Calculated properties

[PBEsol] trigonal MgCd5S6 (P31m, #157): unit cell volume (Z = 1) = 292.9 Å³
[r2SCAN] tetragonal Au3Cu (P4/mmm, #123): volume of the unit cell (4 atoms) = 64.11 Å³
[r2SCAN+rVV10] monoclinic RbRuOF4 (P21/m, #11): volume of the unit cell = 207.2 Å³, number of atoms in the cell = 14
[r2SCAN+rVV10] tetragonal Mg5Bi2Te2 (P-4m2, #115): unit-cell volume (Z = 4) = 1150 Å³
[r2SCAN] tetragonal GdNi2B2C (I4/mmm, #139): cell volume = 130.6 Å³, number of formula units Z = 2, volume per atom = 10.88 Å³
[PBEsol] NaCuHgGeS4 (C2): unit-cell volume (Z = 2) = 350.4 Å³
[r2SCAN+rVV10] TiTe2 (P-3c1): volume of the conventional unit cell = 1216 Å³, number of formula units Z = 14
[r2SCAN] RuAl2 (Fddd): unit cell volume (24 atoms) = 329.9 Å³
[r2SCAN] zinc-blende CdTe (F-43m): unit cell volume = 282.1 Å³, number of atoms in the cell = 8, volume per atom = 35.26 Å³
[r2SCAN+rVV10] rhombohedral MgTeO3 (R-3, #148): unit cell volume (hexagonal axes) = 438.3 Å³, number of formula units Z = 6, volume per atom = 14.61 Å³
[LDA] MoIr3 (P63/mmc): unit cell volume (8 atoms) = 111.9 Å³
[PET-OMAD-S (machine-learned potential)] hexagonal MgAg2 (P63/mmc, #194): unit-cell volume = 224.8 Å³, number of atoms in the cell = 12
[PET-OMat-S (machine-learned potential)] orthorhombic Mn2N (Pnnm, #58): unit cell volume = 58.64 Å³, number of formula units Z = 2
[PBEsol] monoclinic Pb2Sn2TeS2Se (Cm, #8): unit cell volume = 433.1 Å³, number of formula units Z = 2
[PBEsol] tetragonal Nb8Re (I4/mmm, #139): cell volume V = 307.6 Å³, number of atoms in the cell = 18
[Stillinger-Weber (force field)] trigonal Zn2HgS2Se (P3m1, #156): cell volume (Z = 1) = 134.0 Å³